First-principles data

Q: What does HSE06 + spin-orbit coupling give for p-type transport in CdCl2-type cadmium dibromide?
A: The thermopower S with 1e+18 carriers/cm³ at 600 K is 814 μV K⁻¹, the thermopower S with 1e+19 carriers/cm³ at 600 K is 616 μV K⁻¹, the thermopower S with 1e+20 carriers/cm³ at 600 K is 418 μV K⁻¹ and the thermopower S with 1e+21 carriers/cm³ at 600 K is 223 μV K⁻¹.

Q: What does HSE06 + spin-orbit coupling give for CB electrons in soddyite (U2SiO8·2H2O) (remark: The electrons are so heavy that they may hop rather than move in bands, which the calculation assumes)?
A: The thermopower S with 1e+18 carriers/cm³ at 600 K is -819 μV K⁻¹, the thermopower S with 1e+19 carriers/cm³ at 600 K is -621 μV K⁻¹, the thermopower S with 1e+20 carriers/cm³ at 600 K is -422 μV K⁻¹ and the thermopower S with 1e+21 carriers/cm³ at 600 K is -223 μV K⁻¹.

Q: What does r2SCAN + spin-orbit coupling give for p-type transport in C10H10LiNO3 (space group C2, monoclinic) (remark: The holes are so heavy that they may hop rather than move in bands, which the calculation assumes)?
A: The thermopower S with 1e+18 carriers/cm³ at 600 K is 724 μV K⁻¹, the thermopower S with 1e+19 carriers/cm³ at 600 K is 525 μV K⁻¹, the thermopower S with 1e+20 carriers/cm³ at 600 K is 327 μV K⁻¹ and the thermopower S with 1e+21 carriers/cm³ at 600 K is 131 μV K⁻¹.

Q: What does HSE06 + spin-orbit coupling give for electrons in Ba2ScO3F (space group I4mm)?
A: The thermopower S with 1e+18 carriers/cm³ at 600 K is -507 μV K⁻¹, the thermopower S with 1e+19 carriers/cm³ at 600 K is -311 μV K⁻¹ and the thermopower S with 1e+20 carriers/cm³ at 600 K is -133 μV K⁻¹.

Task: estimate the r2SCAN + spin-orbit coupling result for holes in Ba3Hf2Se7 (space group I4/mmm) (remark: The undoped crystal's own electrons and holes change the coefficient by 10 μV/K or more up to 10¹⁸ per cm³ at 600 K and up to 10¹⁹ at 900 K, and the second set's often at heavier doping and lower temperature too. Those values, of which some even have their sign reversed, hang on the gap, and on giving electrons and holes the same relaxation time. r2SCAN usually makes a gap too narrow. HSE06 gives these bands a gap of 0.94 eV).
Answer: thermopower S with 1e+18 carriers/cm³ at 600 K 392 μV K⁻¹, thermopower S with 1e+19 carriers/cm³ at 600 K 453 μV K⁻¹, thermopower S with 1e+20 carriers/cm³ at 600 K 271 μV K⁻¹ and thermopower S with 1e+21 carriers/cm³ at 600 K 145 μV K⁻¹

Task: estimate the HSE06 + spin-orbit coupling result for CB electrons in CuInS2SeZr (space group Cmcm, orthorhombic).
Answer: thermopower S with 1e+18 carriers/cm³ at 600 K -704 μV K⁻¹, thermopower S with 1e+19 carriers/cm³ at 600 K -506 μV K⁻¹, thermopower S with 1e+20 carriers/cm³ at 600 K -308 μV K⁻¹ and thermopower S with 1e+21 carriers/cm³ at 600 K -117 μV K⁻¹

Q: What does HSE06 + spin-orbit coupling give for CB electrons in half-Heusler NiSbSc?
A: The thermopower S with 1e+18 carriers/cm³ at 600 K is -30 μV K⁻¹, the thermopower S with 1e+19 carriers/cm³ at 600 K is -353 μV K⁻¹, the thermopower S with 1e+20 carriers/cm³ at 600 K is -270 μV K⁻¹ and the thermopower S with 1e+21 carriers/cm³ at 600 K is -98 μV K⁻¹.

Q: What does r2SCAN + spin-orbit coupling give for p-type transport in AgScCr2O8·2H2O (space group P-1, triclinic) (remark: The undoped crystal's own electrons and holes change the coefficient by 10 μV/K or more up to 10¹⁸ per cm³ at 900 K, and the second set's often at heavier doping and lower temperature too. Those values hang on the gap, and on giving electrons and holes the same relaxation time. r2SCAN usually makes a gap too narrow. HSE06 gives these bands a gap of 2.81 eV; The holes are so heavy that they may hop rather than move in bands, which the calculation assumes)?
A: The thermopower S with 1e+18 carriers/cm³ at 600 K is 760 μV K⁻¹, the thermopower S with 1e+19 carriers/cm³ at 600 K is 562 μV K⁻¹, the thermopower S with 1e+20 carriers/cm³ at 600 K is 363 μV K⁻¹ and the thermopower S with 1e+21 carriers/cm³ at 600 K is 161 μV K⁻¹.

Task: estimate the HSE06 + spin-orbit coupling result for CB electrons in ordered MgTe0.25Se0.75 (space group R3m, rhombohedral).
Answer: thermopower S with 1e+18 carriers/cm³ at 600 K -383 μV K⁻¹, thermopower S with 1e+19 carriers/cm³ at 600 K -195 μV K⁻¹ and thermopower S with 1e+20 carriers/cm³ at 600 K -62 μV K⁻¹

Task: estimate the HSE06 + spin-orbit coupling result for electrons in Cu2MgSn3S8 (space group R-3m).
Answer: thermopower S with 1e+18 carriers/cm³ at 600 K -571 μV K⁻¹, thermopower S with 1e+19 carriers/cm³ at 600 K -376 μV K⁻¹, thermopower S with 1e+20 carriers/cm³ at 600 K -194 μV K⁻¹ and thermopower S with 1e+21 carriers/cm³ at 600 K -58 μV K⁻¹

Task: estimate the HSE06 + spin-orbit coupling result for p-type transport in Ba3N6Si2Sr2 (space group C2/c, monoclinic).
Answer: thermopower S with 1e+18 carriers/cm³ at 600 K 700 μV K⁻¹, thermopower S with 1e+19 carriers/cm³ at 600 K 502 μV K⁻¹, thermopower S with 1e+20 carriers/cm³ at 600 K 306 μV K⁻¹ and thermopower S with 1e+21 carriers/cm³ at 600 K 126 μV K⁻¹

Q: What does HSE06 + spin-orbit coupling give for CB electrons in strontium niobium oxynitride (space group Ima2, orthorhombic)?
A: The thermopower S with 1e+18 carriers/cm³ at 600 K is -528 μV K⁻¹, the thermopower S with 1e+19 carriers/cm³ at 600 K is -332 μV K⁻¹, the thermopower S with 1e+20 carriers/cm³ at 600 K is -161 μV K⁻¹ and the thermopower S with 1e+21 carriers/cm³ at 600 K is -94 μV K⁻¹.

Task: estimate the HSE06 + spin-orbit coupling result for electrons in RbCdBr3 (space group Pnma).
Answer: thermopower S with 1e+18 carriers/cm³ at 600 K -443 μV K⁻¹, thermopower S with 1e+19 carriers/cm³ at 600 K -249 μV K⁻¹ and thermopower S with 1e+20 carriers/cm³ at 600 K -90 μV K⁻¹

Q: What does HSE06 + spin-orbit coupling give for CB electrons in Cu2Se2SiTe2Zn (space group C2, monoclinic)?
A: The thermopower S with 1e+18 carriers/cm³ at 600 K is -456 μV K⁻¹, the thermopower S with 1e+19 carriers/cm³ at 600 K is -272 μV K⁻¹ and the thermopower S with 1e+20 carriers/cm³ at 600 K is -125 μV K⁻¹.

Task: estimate the HSE06 + spin-orbit coupling result for p-type transport in Ag2HgSSnTe3 (space group Cm, monoclinic).
Answer: thermopower S with 1e+18 carriers/cm³ at 600 K 449 μV K⁻¹, thermopower S with 1e+19 carriers/cm³ at 600 K 344 μV K⁻¹, thermopower S with 1e+20 carriers/cm³ at 600 K 190 μV K⁻¹ and thermopower S with 1e+21 carriers/cm³ at 600 K 97 μV K⁻¹

Task: estimate the HSE06 + spin-orbit coupling result for electrons in NaHg2O2I (space group P6222).
Answer: thermopower S with 1e+18 carriers/cm³ at 600 K -485 μV K⁻¹, thermopower S with 1e+19 carriers/cm³ at 600 K -290 μV K⁻¹ and thermopower S with 1e+20 carriers/cm³ at 600 K -119 μV K⁻¹

Task: estimate the HSE06 + spin-orbit coupling result for p-type transport in GaO8Sr4Ta (space group Cmmm, orthorhombic).
Answer: thermopower S with 1e+18 carriers/cm³ at 600 K 734 μV K⁻¹, thermopower S with 1e+19 carriers/cm³ at 600 K 536 μV K⁻¹, thermopower S with 1e+20 carriers/cm³ at 600 K 339 μV K⁻¹ and thermopower S with 1e+21 carriers/cm³ at 600 K 154 μV K⁻¹

Task: estimate the r2SCAN + spin-orbit coupling result for CB electrons in ordered Hf0.5Ti0.5O2 (space group I41md, tetragonal).
Answer: thermopower S with 1e+18 carriers/cm³ at 600 K -849 μV K⁻¹, thermopower S with 1e+19 carriers/cm³ at 600 K -651 μV K⁻¹, thermopower S with 1e+20 carriers/cm³ at 600 K -452 μV K⁻¹ and thermopower S with 1e+21 carriers/cm³ at 600 K -255 μV K⁻¹

Q: What does r2SCAN + spin-orbit coupling give for p-type transport in praseodymium oxytelluride (space group I4/mmm, tetragonal)?
A: The thermopower S with 1e+18 carriers/cm³ at 600 K is 717 μV K⁻¹, the thermopower S with 1e+19 carriers/cm³ at 600 K is 520 μV K⁻¹, the thermopower S with 1e+20 carriers/cm³ at 600 K is 326 μV K⁻¹ and the thermopower S with 1e+21 carriers/cm³ at 600 K is 143 μV K⁻¹.

Task: estimate the HSE06 + spin-orbit coupling result for electrons in NaNbS2 (space group P63/mmc).
Answer: thermopower S with 1e+18 carriers/cm³ at 600 K -683 μV K⁻¹, thermopower S with 1e+19 carriers/cm³ at 600 K -485 μV K⁻¹, thermopower S with 1e+20 carriers/cm³ at 600 K -291 μV K⁻¹ and thermopower S with 1e+21 carriers/cm³ at 600 K -119 μV K⁻¹

Task: estimate the r2SCAN + spin-orbit coupling result for p-type transport in Br2NbSe2 (space group P-1, triclinic) (remark: The undoped crystal's own electrons and holes change the coefficient by 10 μV/K or more up to 10¹⁸ per cm³ at 900 K, and the second set's often at heavier doping and lower temperature too. Those values hang on the gap, and on giving electrons and holes the same relaxation time. r2SCAN usually makes a gap too narrow. HSE06 gives these bands a gap of 1.84 eV).
Answer: thermopower S with 1e+18 carriers/cm³ at 600 K 713 μV K⁻¹, thermopower S with 1e+19 carriers/cm³ at 600 K 515 μV K⁻¹, thermopower S with 1e+20 carriers/cm³ at 600 K 317 μV K⁻¹ and thermopower S with 1e+21 carriers/cm³ at 600 K 123 μV K⁻¹

Task: estimate the r2SCAN + spin-orbit coupling result for p-type transport in RbOH·H2O (space group Cmc21, orthorhombic) (remark: The holes are so heavy that they may hop rather than move in bands, which the calculation assumes).
Answer: thermopower S with 1e+18 carriers/cm³ at 600 K 908 μV K⁻¹, thermopower S with 1e+19 carriers/cm³ at 600 K 710 μV K⁻¹, thermopower S with 1e+20 carriers/cm³ at 600 K 511 μV K⁻¹ and thermopower S with 1e+21 carriers/cm³ at 600 K 312 μV K⁻¹

Task: estimate the HSE06 + spin-orbit coupling result for CB electrons in CuHfInS4 (space group Imma, orthorhombic).
Answer: thermopower S with 1e+18 carriers/cm³ at 600 K -476 μV K⁻¹, thermopower S with 1e+19 carriers/cm³ at 600 K -282 μV K⁻¹, thermopower S with 1e+20 carriers/cm³ at 600 K -125 μV K⁻¹ and thermopower S with 1e+21 carriers/cm³ at 600 K -54 μV K⁻¹

Q: What does r2SCAN + spin-orbit coupling give for p-type transport in aluminium molybdate (space group Pbcn, orthorhombic)?
A: The thermopower S with 1e+18 carriers/cm³ at 600 K is 771 μV K⁻¹, the thermopower S with 1e+19 carriers/cm³ at 600 K is 573 μV K⁻¹, the thermopower S with 1e+20 carriers/cm³ at 600 K is 375 μV K⁻¹ and the thermopower S with 1e+21 carriers/cm³ at 600 K is 185 μV K⁻¹.